First-principles data

r²SCAN+rVV10 gives RhCr (Pmma, no. 51) (at 2 GPa) a N(E) within ~0.2 eV of EF of 0.980 states/eV per atom and an average band velocity magnitude at EF of 3.648 10⁵ m/s.
MS-PBEl predicts that InAu₃Ag (P1̄, no. 2) (remark: doubtful) has a N(E) within ~0.2 eV of EF of 0.284 states/eV per atom.
r²SCAN+rVV10 gives Rh₃V₂Mg (P4/mmm, no. 123) a N(E) within ~0.2 eV of EF of 1.063 states/eV per atom.
DFT-r2SCAN gives MoAs (P-6m2) a N(E) within ~0.2 eV of EF of 0.429 states/eV per atom, an average band velocity magnitude at EF of 5.659 10⁵ m/s, a Hill shear modulus of 117.6 GPa, a Hill-averaged Young's modulus of 293.9 GPa, a C11 of 294.6 GPa and a C12 of 107.5 GPa.